Computed values

At the r2SCAN level, tetragonal ZnRhNi<sub>2</sub>C (P4/mmm, no. 123) shows a nearest-neighbour Ni–C distance of 1.88 Å, a nearest-neighbour Rh–C distance of 1.98 Å and a nearest-neighbour Rh–Zn distance of 2.66 Å.

According to r2SCAN, hexagonal Gd<sub>5</sub>Ge<sub>3</sub>C (P6<sub>3</sub>/mcm, no. 193) has a nearest-neighbour Gd–C distance of 2.50 Å and a nearest-neighbour Gd–Ge distance of 3.07 Å.

According to r2SCAN, Sr2CaAu6 (P6/mmm) has an Au–Au nearest-neighbor distance of 2.72 Å, a nearest-neighbour Ca–Au distance of 3.31 Å and a nearest-neighbour Sr–Au distance of 3.33 Å.

At the r2SCAN level, orthorhombic CuSc<sub>3</sub>Se (Cmcm, no. 63) shows a nearest-neighbour Sc–Se distance of 2.61 Å and a nearest-neighbour Sc–Cu distance of 2.66 Å.

At the r²SCAN+rVV10 level, orthorhombic Bi<sub>2</sub>Mg<sub>2</sub>Ba (Fddd, no. 70) shows a nearest-neighbour Mg–Bi distance of 2.86 Å and a nearest-neighbour Ba–Bi distance of 3.49 Å.

According to r²SCAN+rVV10, trigonal MgNaSbCl<sub>6</sub> (P-31c, no. 163) has a nearest-neighbour Mg–Cl distance of 2.50 Å, a nearest-neighbour Sb–Cl distance of 2.66 Å and a nearest-neighbour Na–Cl distance of 2.80 Å.

According to r²SCAN+rVV10, tetragonal Al<sub>2</sub>BePo<sub>4</sub> (I-4, no. 82) has a nearest-neighbour Be–Po distance of 2.57 Å and a nearest-neighbour Al–Po distance of 2.73 Å.

According to r2SCAN, Pt3Ag2Au (P-3m1) has an Ag–Ag nearest-neighbor distance of 2.80 Å, an Au–Au nearest-neighbor distance of 2.80 Å and a Pt–Pt nearest-neighbor distance of 2.80 Å.